Calculated properties

Q: What does MS-B86bl give for NbFe<sub>3</sub> (#221)?
A: The unit cell volume (Z = 1) is 48.75 Å³.

Q: What does WC give for Ta<sub>2</sub>TiCN<sub>2</sub> (#187)?
A: The unit cell volume is 63.44 Å³, the number of formula units Z is 1 and the volume per atom is 10.57 Å³.

Q: What does DFT (PBE) give for Sb (Pm-3m)?
A: The unit cell volume (1 atom) is 29.87 Å³.

Task: estimate the DFT (LDA) result for La2ZnZrO6 (R-3).
Answer: unit cell volume (hexagonal axes) 384.5 Å³, number of atoms in the cell 30 and volume per atom 12.82 Å³